Task: estimate the HSE06 hybrid DFT result for Br6GeRb2 [#225].
Answer: calculated band gap 1.60 eV

Task: estimate the DFT (PBEsol) result for P substituting for Ge (site 2 of 2) in Ge3Si5 [Pmm2] (under +1.5% of biaxial strain in the (001) plane, 1 in 12).
Answer: substitution energy 0.27 eV

Q: What does DFT (PBE) give for a (1 1 0)-oriented Li2PtSn surface [#216]?
A: The surface energy is 0.80 J/m².

Q: What does r2SCAN meta-GGA give for CoNd2O4 [#69] (remark: not the ground state; doubtful: it includes the strain energy of another functional's geometry)?
A: The formation energy is -2.85 eV per atom.

Q: What does PET-OMat-S (machine-learned potential) give for delta-tungsten monocarbide (-2% isotropic strain within the (0001) plane)?
A: The lowest optical phonon at the zone centre (negative if imaginary) is 593.5 cm⁻¹.

Q: What does DFT (PBE) give for Al6Cu6Y [#71]?
A: The calculated band gap is 0.00 eV.

Task: estimate the r2SCAN+rVV10 result for tin hexathiohypodiphosphate [#2].
Answer: exfoliation energy 15.3 meV/Å²

Task: estimate the PBEsol, quasi-harmonic to first order result for IrTe3Zr3 [#176].
Answer: mean linear thermal expansion at 300 K by PBEsol 5.8 10⁻⁶/K, mean linear thermal expansion from 300 to 1000 K by PBEsol 5.9 10⁻⁶/K, mean Grüneisen parameter at 300 K by PBEsol 0.48 and thermal pressure coefficient at 300 K by PBEsol 0.69 MPa/K